HfNb3V8 [P3m1, #156] by r²SCAN => width of the photon-energy range with hyperbolic dispersion 0.00 eV, avg. Im ε_inter for λ from 800 to 2500 nm 54
TiSnS2Se2 [P1, #1] by rVV10 (remark: doubtful: it relaxed to a cell whose proportions differ from the given one's by over 8%) => atomic volume 23.9 Å^3/atom
Ru2GaP [P4/mmm, #123] by r²SCAN => absorptive part of the interband relative permittivity at 0.5 eV 21, absorptive part of the interband relative permittivity at 0.75 eV 9.2, absorptive part of the interband relative permittivity at 1 eV 7.3, absorptive part of the interband relative permittivity at 1.25 eV 8.5, absorptive part of the interband relative permittivity at 1.5 eV 11, absorptive part of the interband relative permittivity at 2 eV 14
InP (110) [F-43m] grown on GaSb (110) [F-43m] by r2SCAN+rVV10 => interfacial work of separation 1.52 J/m2, shortest interfacial contact distance 2.37 Å, interfacial dipole shift 0.0833 eV